[DFT-PBEsol] Sn2Pd2Sr (P4/nmm, No. 129): volume of the conventional unit cell = 227.2 Å³, number of atoms in the cell = 10, volume per atom = 22.72 Å³
[DFT-r2SCAN] Ir3La5Ba (C2/m, No. 12): cell volume (Z = 8) = 2557 Å³
[OFR2] SnCu2Tl2S4 (Ibam, No. 72): unit cell volume (Z = 4) = 801.0 Å³
[PET-OMat-S (machine-learned potential)] NiPtGe2 (P21/c, No. 14): cell volume (Z = 4) = 244.1 Å³, volume per atom = 15.26 Å³